Calculated properties

Crystal	Symmetry	Theory	Cohesion energy calculated with SO coupling [eV per atom]
NbTaNa2N4	P2/m, no. 10	DFT-r2SCAN	5.45
HfRuIrAl	F-43m	DFT-r2SCAN	6.57